When Hf4AuZnN2 (P-6m2) is calculated with r²SCAN, the principal component of the electric field gradient at the zinc site is -11.8 ×10²¹ V/m², the asymmetry parameter η of the Zn EFG tensor is 0.00, the magnitude of CQ(Zn) is 34.9 MHz, the max. NQR freq. (Zn) is 10.5 MHz, the principal component of the electric field gradient at the nitrogen site is -0.48 ×10²¹ V/m² and the asymmetry parameter η of the N EFG tensor is 0.00.
We ran r²SCAN+rVV10 on Sb2Te2Se (Pnma) and found that its principal component of the electric field gradient at the selenium site is -35.9 ×10²¹ V/m² and its asymmetry parameter η of the Se EFG tensor is 0.46.